Simulation summary

formula, symmetry, method, result
CH10Cl3MnNO2, No. 14, r2SCAN+U+rVV10, principal component of the electric field gradient at the nitrogen site 1.72 ×10²¹ V/m²; electric field gradient asymmetry η at the nitrogen nucleus 0.19; magnitude of CQ(N) 0.850 MHz; highest N NQR frequency 0.678 MHz; principal component of the electric field gradient at the manganese site 1.24 ×10²¹ V/m²; electric field gradient asymmetry η at the manganese nucleus 0.53
sodium magnesium tin arsenide (Na2Mg3SnAs4), No. 8, r2SCAN+rVV10, principal component of the electric field gradient at the tin site -6.98 ×10²¹ V/m²; electric field gradient asymmetry η at the tin nucleus 0.92
scandium titanium niobium nitride (ScTi2NbN4), No. 10, r²SCAN, principal component of the electric field gradient at the scandium site -0.57 ×10²¹ V/m²; electric field gradient asymmetry η at the scandium nucleus 0.32; magnitude of CQ(Sc) 3.03 MHz; highest Sc NQR frequency 0.643 MHz; principal component of the electric field gradient at the niobium site -1.53 ×10²¹ V/m²; electric field gradient asymmetry η at the niobium nucleus 0.92
Cu3O2(SO4), No. 4, r2SCAN+U, principal component of the electric field gradient at the sulfur site 1.88 ×10²¹ V/m²; electric field gradient asymmetry η at the sulfur nucleus 0.29; magnitude of CQ(S) 3.16 MHz; highest S NQR frequency 1.60 MHz
La-Co-Zn compound LaCo5Zn7, No. 44, r²SCAN, principal component of the electric field gradient at the lanthanum site 9.60 ×10²¹ V/m²; electric field gradient asymmetry η at the lanthanum nucleus 0.38; magnitude of CQ(La) 47.8 MHz; highest La NQR frequency 10.1 MHz
Fe-Cu-Zn compound FeCuZn2, No. 166, r²SCAN, principal component of the electric field gradient at the iron site 3.81 ×10²¹ V/m²; electric field gradient asymmetry η at the iron nucleus 0.00; principal component of the electric field gradient at the copper site 2.07 ×10²¹ V/m²; electric field gradient asymmetry η at the copper nucleus 0.00; magnitude of CQ(Cu) 11.0 MHz; highest Cu NQR frequency 5.50 MHz
potassium thallium rhodium fluoride (K2TlRh3F12), No. 166, r²SCAN, principal component of the electric field gradient at the potassium site -1.69 ×10²¹ V/m²; electric field gradient asymmetry η at the potassium nucleus 0.00; magnitude of CQ(K) 2.46 MHz; highest K NQR frequency 1.23 MHz; principal component of the electric field gradient at the thallium site 9.30 ×10²¹ V/m²; electric field gradient asymmetry η at the thallium nucleus 0.00
palladium platinum germanide (PdPt3Ge2), No. 26, r²SCAN, principal component of the electric field gradient at the palladium site 1.56 ×10²¹ V/m²; magnitude of CQ(Pd) 24.8 MHz; highest Pd NQR frequency 6.99 MHz
Ti5CoNi4, P4/mmm, r²SCAN, principal component of the electric field gradient at the cobalt site -0.20 ×10²¹ V/m²; electric field gradient asymmetry η at the cobalt nucleus 0.00; magnitude of CQ(Co) 2.04 MHz; highest Co NQR frequency 0.436 MHz
Ta-Nb-Fe compound TaNbFe2, No. 123, r²SCAN, principal component of the electric field gradient at the tantalum site 0.52 ×10²¹ V/m²; electric field gradient asymmetry η at the tantalum nucleus 0.00; magnitude of CQ(Ta) 40.0 MHz; highest Ta NQR frequency 8.57 MHz; principal component of the electric field gradient at the niobium site -0.21 ×10²¹ V/m²; electric field gradient asymmetry η at the niobium nucleus 0.00
AgBi2S3Cl, No. 11, r²SCAN, principal component of the electric field gradient at the silver site -2.27 ×10²¹ V/m²; electric field gradient asymmetry η at the silver nucleus 0.51; principal component of the electric field gradient at the chlorine site -5.51 ×10²¹ V/m²; electric field gradient asymmetry η at the chlorine nucleus 0.70; magnitude of CQ(Cl) 10.9 MHz; highest Cl NQR frequency 5.87 MHz
tantalum tungsten germanide (Ta2WGe6), No. 21, r²SCAN, principal component of the electric field gradient at the tantalum site 4.60 ×10²¹ V/m²; electric field gradient asymmetry η at the tantalum nucleus 0.47; magnitude of CQ(Ta) 353 MHz; highest Ta NQR frequency 73.9 MHz; principal component of the electric field gradient at the tungsten site 5.09 ×10²¹ V/m²; electric field gradient asymmetry η at the tungsten nucleus 0.10
lanthanum erbium sulfide (LaEr3S6), No. 11, r²SCAN, principal component of the electric field gradient at the lanthanum site -3.79 ×10²¹ V/m²; electric field gradient asymmetry η at the lanthanum nucleus 0.36; magnitude of CQ(La) 18.9 MHz; highest La NQR frequency 3.99 MHz
HfNbCu, P4/nmm, r²SCAN, principal component of the electric field gradient at the hafnium site 4.89 ×10²¹ V/m²; electric field gradient asymmetry η at the hafnium nucleus 0.00; magnitude of CQ(Hf) 399 MHz; highest Hf NQR frequency 85.4 MHz; principal component of the electric field gradient at the niobium site 5.05 ×10²¹ V/m²; electric field gradient asymmetry η at the niobium nucleus 0.00
cesium zirconium bromide (CsZr2Br9), No. 13, r2SCAN+rVV10, principal component of the electric field gradient at the cesium site 1.59 ×10²¹ V/m²; electric field gradient asymmetry η at the cesium nucleus 0.08; magnitude of CQ(Cs) 0.132 MHz; highest Cs NQR frequency 0.028 MHz; principal component of the electric field gradient at the zirconium site 1.62 ×10²¹ V/m²; electric field gradient asymmetry η at the zirconium nucleus 0.51
sodium gallium telluride (NaGaTe2), No. 140, r2SCAN+rVV10, principal component of the electric field gradient at the sodium site 0.28 ×10²¹ V/m²; electric field gradient asymmetry η at the sodium nucleus 0.00; magnitude of CQ(Na) 0.714 MHz; highest Na NQR frequency 0.357 MHz; principal component of the electric field gradient at the gallium site -0.83 ×10²¹ V/m²; electric field gradient asymmetry η at the gallium nucleus 0.00